DFT results

| Formula | Space group | System | Theory | Remark | Result |
|---|---|---|---|---|---|
| CsBaCuBr4 | P21/m | - | r2SCAN+rVV10 | - | hull distance 8 meV atom⁻¹; cohesive energy 3.65 eV per atom; calculated density 4.70 g cm⁻³ |
| Br3CeF | Pmma | - | r2SCAN+rVV10 | - | hull distance 28 meV atom⁻¹; cohesive energy 4.26 eV per atom; calculated density 4.96 g cm⁻³ |
| B2Co3Sc | P6/mmm | +2% uniaxial strain along [11-20] | HSE06 | - | lowest optical phonon frequency at Γ (imaginary shown as negative) 143.9 1/cm |
| Sr6Bi2P | P21/c | - | r2SCAN+rVV10 shifted to the HSE06 gap | - | static index of refraction (electronic only) 4.24; optical dielectric constant 18.0; refractive index at a wavelength of 589 nm 3.31 |
| AlTc2Zr3 | P4/mmm | - | r2SCAN | - | bare Drude plasma energy 4.25 eV; minimum unscreened plasma energy over polarizations 3.13 eV; lowest plasmon frequency 14.61 eV; total solar absorptance of an opaque surface 45 %; daylight transmission at 10 nm thickness 14 %; spectral width of the hyperbolic regime 0.00 eV |
| Pd8Sb2Sc | Immm | - | r2SCAN | - | plasma frequency 3.87 eV; root mean square (RMS) electron velocity on the Fermi surface 5.53 ×10⁵ m/s; ρ_0 × λ 19.3 ×10⁻¹⁶ Ω m²; lowest plasma frequency ω_p 2.97 eV; largest intraband plasma frequency 4.95 eV; ρλ product along the best axis 12.1 ×10⁻¹⁶ Ω m² |
| BiO6RhTe | P-31c | - | r2SCAN + SOC | - | spin splitting of the valence band 0.00 meV; valence-band spin-splitting constant 0.00 eV Å; conduction-electron spin splitting 0.00 meV; coefficient α of the linear-in-k spin splitting in the conduction band 0.00 eV Å |
| ScWO4 | Cmmm | - | PET-OMat-S (machine-learned potential) | doubtful: it relaxed to a cell whose proportions differ from the given one's by over 8% | lowest optical phonon frequency at Γ (imaginary shown as negative) 99.10 1/cm |